Simulation summary

orthorhombic cesium lead bromide
functional: r2SCAN+rVV10
Cs 5p orbital occupancy per atom: 6.0
centre of gravity of the occupied Cs 5p states with respect to the top of the valence band: -7.65 eV
Pb 6s orbital occupancy per atom: 2.0
centre of gravity of the occupied Pb 6s states with respect to the top of the valence band: -7.04 eV
Pb 6p orbital occupancy per atom: 1.4
Br 4p orbital occupancy per atom: 5.5

monoclinic VFrTe2 (C2/c, No. 15)
functional: r2SCAN+rVV10
V 3d orbital occupancy per atom: 3.8
centre of gravity of the occupied V 3d states with respect to the top of the valence band: -2.02 eV
Te 5s orbital occupancy per atom: 1.8
centre of gravity of the occupied Te 5s states with respect to the top of the valence band: -11.21 eV
Te 5p orbital occupancy per atom: 4.7
centre of gravity of the occupied Te 5p states with respect to the top of the valence band: -2.67 eV

In4IBrCl2 (P2/m)
functional: r2SCAN+rVV10
In 5s orbital occupancy per atom: 1.8
centre of gravity of the occupied In 5s states with respect to the top of the valence band: -3.22 eV
In 5p orbital occupancy per atom: 0.9
I 5p orbital occupancy per atom: 5.1
centre of gravity of the occupied I 5p states with respect to the top of the valence band: -2.80 eV
Br 4p orbital occupancy per atom: 5.3

Ba2Au4In2Ga (I4/mmm)
functional: r²SCAN
Ba 5p orbital occupancy per atom: 6.0
barium 5p band centre (filled states only, Fermi level at zero): -14.01 eV
Au 5d orbital occupancy per atom: 9.7
gold 5d band centre (filled states only, Fermi level at zero): -4.67 eV
In 5s orbital occupancy per atom: 1.5
indium 5s band centre (filled states only, Fermi level at zero): -5.24 eV